First-principles data

r2SCAN+U gives Cs2AgCo3F12 (No. 12) an E_above_hull of 0.0 meV per atom and a crystallographic density Dx of 4.50 g cm⁻³.
hybrid DFT (HSE06) predicts that Y4AsBi3 (Cmmm) has a ΔHf of -1.28 eV/atom.
DFT (r2SCAN) predicts that the (100) ErZn12 surface (No. 139) (Zn termination above Zn and 4 Zn and, on the other side, ErZn4 termination above Zn) has an average surface formation energy of 1.16 J/m^2 and an isotropic part of the mean tensile surface stress of 2.1 N/m.
DFT (r2SCAN) predicts that Pd5Au6Sn (No. 71) has an imaginary part of the interband dielectric function at 3 eV of 9.5 and an imaginary part of the interband dielectric function at 5 eV of 5.7.
DFT (r2SCAN) gives Y4Rh7Si6 (Im-3m) a density of states at the Fermi energy of 0.51 per eV per atom.
PBEsol+DMFT gives MgMn3SeTe3 (No. 5) (with the lattice vectors of MgMn3STe3) a highest long-lived on-site d-electron moment in the paramagnetic (PM) phase of 4.771 Bohr magnetons and a largest instantaneous d-shell magnetic moment of 4.795 Bohr magnetons.
r2SCAN+U gives CaCu5O6 (No. 131) a computed min. direct gap of 1.24 eV.
r2SCAN+rVV10 predicts that SrSn2O3 (No. 54) has a closest Sn–O contact distance of 2.10 angstrom and a closest Sr–O contact distance of 2.46 angstrom.
SevenNet-0 (machine-learned potential) gives ScTiSnN (No. 187) (remark: without LO-TO splitting) a maximum zone-center phonon frequency (no LO-TO splitting) of 406 cm-1.
DFT (r2SCAN) predicts that Ti2Sn (No. 63) has a L* of 76, a CIE 1976 a* coordinate of 2, a CIELAB b* of 1 and a metric chroma C*ab of 2.
r2SCAN + spin-orbit coupling gives electron carriers in Zr3Pt4Sb4 (No. 121) (remark: The undoped crystal's own electrons and holes change the coefficient by 10 μV/K or more up to 10¹⁸ per cm³ at 900 K, and the second set's often at heavier doping and lower temperature too. Those values hang on the gap, and on giving electrons and holes the same relaxation time. HSE06 gives these bands a gap of 1.31 eV) a Seebeck coefficient at 600 K and a carrier concentration of 1e+18 cm⁻³ of -629 μV K⁻¹, a Seebeck coefficient at 600 K and a carrier concentration of 1e+19 cm⁻³ of -433 μV K⁻¹, a Seebeck coefficient at 600 K and a carrier concentration of 1e+20 cm⁻³ of -252 μV K⁻¹ and a Seebeck coefficient at 600 K and a carrier concentration of 1e+21 cm⁻³ of -119 μV K⁻¹.
r2SCAN+rVV10 with HSE06 band edges gives the GeSe(001)/Y2MoO6(100) heterointerface a VBO (film − the substrate) of 2.63 eV and a CBO (film − the substrate) of 0.63 eV.